First-principles data

Compound & Symmetry & System & observed & Functional & Remark & Result \\
\hline
Ca$_{2}$ScNbO$_{6}$ & Fm$\bar{3}$m, no. 225 & - & - & PBEsol & - & mean electron effective mass 0.56 m_e \\
Sc$_{2}$Ni$_{2}$Ag & P4/mbm, no. 127 & - & - & r²SCAN & - & states at the Fermi level 0.74 per eV per atom \\
FFeMoO₄ & P4/nmm & - & - & r²SCAN+U & - & largest spin moment within a sphere 4.04 μB \\
potassium dimolybdate & C2/c, no. 15 & - & - & HSE06 & - & net magnetic moment 0.00 μB/atom \\
BaLaInS$_{4}$ & P2$_{1}$/m, no. 11 & - & - & r²SCAN+rVV10 & - & hole mass (along b) 0.30 m_e; hole mass (at 8° from a) 3.9 m_e; hole mass (at 8° from the normal to the ab plane) 4.9 m_e \\
MgYNi$_{2}$Si$_{2}$(11$\bar{2}$0) surface & P$\bar{3}$m1, no. 164 & 4.0 Å thick & - & LDA & doubtful: it includes the strain energy of another functional's geometry & surface energy 1.61 J/m2 \\
B₄CuEr₂O₁₀ & P2₁/c & - & - & r²SCAN+U & - & mean Bader basin volume (Er) 12.2 Å³; mean Bader basin volume (Cu) 8.9 Å³; mean Bader basin volume (B) 1.2 Å³; mean Bader basin volume (O) 11.4 Å³ \\
Br₅LiTh & C2/c & - & - & r²SCAN+rVV10 & - & nearest neighbours (Li–Br) 2.52 Å; nearest neighbours (Th–Br) 2.80 Å \\
Zr$_{4}$C$_{2}$BiSb & P$\bar{6}$m2, no. 187 & - & - & r²SCAN & - & volume 18.4 Å³/atom \\
CsKBr$_{2}$ & R$\bar{3}$m, no. 166 & - & - & HSE12 & - & lowest optical phonon at the zone centre (negative if imaginary) 57.60 cm⁻¹ \\
LaAuS$_{2}$O & P2$_{1}$, no. 4 & - & - & r²SCAN+D3(BJ) & - & mean electronic relative permittivity 6.491; long-wavelength refractive index (mean over directions) 2.548 \\
Rh$_{5}$Ni & P4/mmm, no. 123 & - & - & r²SCAN-L & - & formation energy 0.02 eV/atom \\
CaIrSb$_{2}$ & P4/nmm, no. 129 & - & - & r²SCAN & - & resistivity times mean free path along worst axis 52.1 ×10⁻¹⁶ Ω m² \\
Cs$_{2}$LiAsO$_{3}$ & P2$_{1}$/m, no. 11 & - & - & r²SCAN & - & volume 22.1 Å³/atom \\
Hf$_{2}$TiC$_{2}$(1 0 0) surface & C2/m, no. 12 & 9.5 Å thick & - & HSE06 & - & computed band gap 0.00 eV \\
SrCu$_{3}$Si$_{2}$(2 0 1) surface & C2/m, no. 12 & - & - & r²SCAN & - & surface energy 0.92 J/m2 \\
BaCa3Si10O6N12 & P1 & - & - & r²SCAN & signs depend on the cell's orientation & piezoelectric stress coefficient (e21) 0.08 C/m²; piezoelectric stress coefficient (e22) -0.18 C/m²; piezoelectric stress coefficient (e23) -0.01 C/m²; piezoelectric stress coefficient (e24) 0.76 C/m²; piezoelectric stress coefficient (e25) -0.47 C/m²; piezoelectric stress coefficient (e26) 0.23 C/m² \\
Rh(110)/1L MoSe$_{2}$ junction & - & - & - & r²SCAN+rVV10 & - & unrelaxed work of separation 1.51 J/m²; spacing 2.25 Å; work function of the contact 4.54 eV \\
Bi0.5La1.5O2Te & I4/mmm & random alloy & - & HSE06 & - & computed band gap with spin-orbit coupling 1.76 eV \\
Mg4NF5 & C2/m & - & - & r²SCAN & - & highest phonon frequency 707 cm-1; highest longitudinal phonon frequency at gamma 706 cm-1; mean phonon frequency 330 cm-1; Debye temperature of the mean phonon frequency 632 K; widest phonon gap 0 cm-1; zero point energy 61.3 meV/atom \\
K$_{2}$Hg(BrO$_{3}$)$_{2}$(NO$_{3}$)$_{2}$ & Pnnm, no. 58 & - & - & r²SCAN & - & mean electron effective mass 1.30 m_e \\
PtCoO$_{2}$(01$\bar{1}$2)/MnGa(101) junction & - & - & - & r²SCAN+rVV10 & - & work of separation 2.31 J/m²; shortest distance across 1.93 Å; contact potential 0.52 eV \\
C$_{4}$H$_{8}$N$_{10}$O$_{8}$ & P$\bar{1}$, no. 2 & ε$_{biax}$ = -1.6% in the (010) plane & - & HSE06+D3(BJ) & - & computed band gap 3.68 eV \\
Co3PtTe8 & C2/m & - & - & r²SCAN+rVV10 & - & states at the Fermi level per eV per atom of its element (Co 3d) 0.37; states at the Fermi level per eV per atom of its element (Pt 5d) 0.099; states at the Fermi level per eV per atom of its element (Te 5s) 0.009; states at the Fermi level per eV per atom of its element (Te 5p) 0.41 \\
MnRuAs2P2 & P2 & 2 + 2 superlattice & - & PBEsol & - & computed band gap 0.00 eV \\
CsAgInF$_{6}$ & Imma, no. 74 & - & - & r²SCAN shifted to the HSE06 gap & - & refractive index at long wavelengths 1.61; electronic permittivity 2.58; refractive index at 589 nm 1.70; birefringence at long wavelengths 0.281; birefringence at 589 nm 0.466; onset of direct absorption at 1 per μm 2.74 eV \\
In2GeS4 & C2/m & holes & - & HSE06 + spin-orbit coupling & - & highest power factor over relaxation time (300 K) 16 ×10¹⁰ W/(m K² s); highest power factor over relaxation time (600 K) 40 ×10¹⁰ W/(m K² s); highest power factor over relaxation time (900 K) 65 ×10¹⁰ W/(m K² s) \\
strontium titanate & Imma, no. 74 & electron transport & - & HSE06 + spin-orbit coupling & - & highest power factor over relaxation time (300 K) 24 ×10¹⁰ W/(m K² s); highest power factor over relaxation time (600 K) 67 ×10¹⁰ W/(m K² s); highest power factor over relaxation time (900 K) 110 ×10¹⁰ W/(m K² s) \\
KLi$_{6}$BiO$_{6}$ & R$\bar{3}$m, no. 166 & 300 K & - & r²SCAN & - & frequency below which heat is carried (50%) 61 cm-1; frequency below which heat is carried (90%) 295 cm-1 \\
LaS2 & Pnma & - & - & r²SCAN + spin-orbit coupling & The undoped crystal's own electrons and holes change the coefficient by 10 μV/K or more up to 10¹⁸ per cm³ at 900 K, and the second set's often at heavier doping and lower temperature too. Those values hang on the gap, and on giving electrons and holes the same relaxation time. r2SCAN usually makes a gap too narrow. HSE06 gives these bands a gap of 1.30 eV & undoped Seebeck coefficient (600 K) -197 μV/K; undoped Seebeck coefficient (900 K) -132 μV/K \\
Cu3Au-type NiPt$_{3}$ & - & - & - & r²SCAN & - & cohesive energy 5.51 eV/atom; density 18.73 g/cm³; formation energy with spin-orbit coupling -0.078 eV/atom \\
FeAsTe & P2$_{1}$, no. 4 & - & FeAsTe (arsenopyrite type, P21/c): density 7.98 g/cm³ (298 K, X-ray density) & r²SCAN & - & energy above hull 78 meV/atom; cohesive energy 3.31 eV/atom; density 7.95 g/cm³; formation energy with spin-orbit coupling -0.033 eV/atom \\